Simulation summary

1. CrVO4-type aluminum orthophosphate: hybrid DFT (HSE06) a 5.096 Å, cell length b 7.578 Å, cell length c 6.019 Å, ρ_calc 3.485 g/cm³, mean nearest-neighbour (NN) spacing 1.571 Å, shortest distance between aluminum and a neighbouring atom 1.799 Å; vs lab value: AlPO4 (phase not stated): density 2566 kg/m³ (298 K)
2. YCo9Si2 (space group I41/amd): DFT (r2SCAN) a 9.534 Å, cell length c 6.445 Å
3. Co1 Fe3 Pt2 (space group P2/m), (010) in-plane biaxial strain of -3.6%: DFT-PBEsol a 4.236 Å, cell length b 2.820 Å, cell length c 6.168 Å, ρ_calc 14.00 g/cm³, mean nearest-neighbour (NN) spacing 2.428 Å, shortest Pt–neighbor distance in the first coordination shell 2.545 Å
4. Sn2SSe3 (space group P3m1): r2SCAN+D3(BJ) a 3.784 Å, cell length c 24.62 Å